First-principles data

With r2SCAN+rVV10, we obtain for orthorhombic Ba$_5$Gd$_2$Te$_4$Se$_4$ (No. 65) a max. atomic moment of 7.02 Bohr magnetons, a μ$_{0M}$ of 0.00 T and an energy change from FM to the most stable non-FM ordering of -5 meV per magnetic atom.

With r2SCAN meta-GGA, we obtain for orthorhombic Ca$_3$Fe$_8$Ge$_2$As$_6$ (No. 38) a max. atomic moment of 2.79 Bohr magnetons, a μ$_{0M}$ of 0.00 T, a magnitude of the spin polarization at the Fermi level of 0.0 % and an energy change from FM to the most stable non-FM ordering of -51 meV per magnetic atom.

Calculations on monoclinic Li$_2$Fe$_5$S$_8$ (No. 5) with r2SCAN meta-GGA yield a max. atomic moment of 3.38 Bohr magnetons and a μ$_{0M}$ of 0.15 T.

Calculations on monoclinic LiMoP$_2$O$_7$ (No. 5) with r2SCAN meta-GGA yield a max. atomic moment of 1.71 Bohr magnetons, a μ$_{0M}$ of 0.00 T and an energy change from FM to the most stable non-FM ordering of -3.3 meV per magnetic atom.

Calculations on monoclinic NaCrP$_2$S$_6$ (No. 13) with DFT (PBE) yield a max. atomic moment of 2.55 Bohr magnetons, a μ$_{0M}$ of 0.00 T and an energy change from FM to the most stable non-FM ordering of -55 meV per magnetic atom.

With r2SCAN meta-GGA, we obtain for monoclinic MnPa$_2$O$_6$ (No. 15) (remark: the magnetic order is undecided) a max. atomic moment of 4.07 Bohr magnetons, a μ$_{0M}$ of 0.00 T and an energy change from FM to the most stable non-FM ordering of 0.0 meV per magnetic atom.

Calculations on monoclinic Ni$_2$Co$_2$O$_5$ (No. 8) with r2SCAN+U yield a max. atomic moment of 2.94 Bohr magnetons.

With DFT (PBE), we obtain for Pu2MgB2 (P-3m1) a max. atomic moment of 4.85 Bohr magnetons, a μ$_{0M}$ of 0.00 T, a magnitude of the spin polarization at the Fermi level of 0.0 % and an energy change from FM to the most stable non-FM ordering of -165 meV per magnetic atom.